First-principles data

| Formula | Space group | System | Functional | Work function [eV] |
|---|---|---|---|---|
| tetragonal BiO2Tm2 (102) | I4/mmm, tetragonal | - | r²SCAN | 3.64 |
| Bi2Te3-type In2Te3 | R-3m | (10-14) surface, ending in In over Te | r2SCAN+rVV10 | 5.12 |
| tetragonal N5TaY4 (001) | I4, tetragonal | N termination above Y4N4 | r²SCAN | 1.72 |
| RuVW | - | (100) slab, thickness ≈ 8 Å, Ni substituted for the outermost Ru | DFT-LDA | 3.55 |
| VMn2B4 | Immm | (110) surface | r²SCAN | 4.72 |
| trigonal Nb7S8 (0001) | P3m1, trigonal | 3 S termination above 4 Nb | r²SCAN | 5.27 |
| hexagonal HoInPd (11-21) | P-62m, hexagonal | 2 Pd termination above 2 Ho | r²SCAN | 3.64 |
| Al2Au2Sr | - | (100) slab, ~9 Å thick, indexed on the ordered crystal's axes | GAM | 3.61 |
| gamma′-AlCu3 (001) | - | CuAl termination above 2 Cu | r²SCAN | 4.48 |
| tetragonal Si2Ti3 (201) | P4/mbm, tetragonal | - | r²SCAN | 4.34 |
| orthorhombic AuIn4S3 (001) | Pmmn, orthorhombic | In termination above Au | r2SCAN+rVV10 | 4.29 |
| monoclinic Ge2Pd5Tb2 (31-2) | C2/m, monoclinic | - | r²SCAN | 4.23 |